When GeAsTe3 (P21/m) (at 300 K) is calculated with r2SCAN+rVV10, the cutoff frequency for 50% of the phonon heat transport is 28 cm^-1 and the cutoff frequency for 90% of the phonon heat transport is 117 cm^-1.